BaPt3Ga4 in P4/mmm
functional: DFT-r2SCAN
N(EF) with SOC: 0.44 per eV per atom

ScPdAuAl in F-43m
functional: DFT-r2SCAN
N(EF) with SOC: 0.45 per eV per atom

RbReCl6 in R-3
functional: r2SCAN+rVV10
N(EF) with SOC: 0.32 per eV per atom

UFe2B6 in Immm
functional: DFT-r2SCAN
N(EF) with SOC: 0.54 per eV per atom

ScZrRuIr in F-43m
functional: DFT-r2SCAN
N(EF) with SOC: 0.21 per eV per atom
cohesive energy including spin-orbit coupling: 6.44 eV/atom

Y8Pd2Au in C2/m
functional: DFT-r2SCAN
N(EF) with SOC: 0.97 per eV per atom

La2Au5Ge3 in Ibam
functional: DFT-r2SCAN
N(EF) with SOC: 0.40 per eV per atom

Sc4MgPtCu2 in R-3m
functional: DFT-r2SCAN
N(EF) with SOC: 0.67 per eV per atom
cohesive energy including spin-orbit coupling: 4.31 eV/atom